Fe₆GaAl₅ (Cmmm) by r²SCAN -> density 5.84 g/cm³, energy above competing phases -4 meV/atom, cohesive energy 4.30 eV/atom, states at Fermi level 0.22 per eV per atom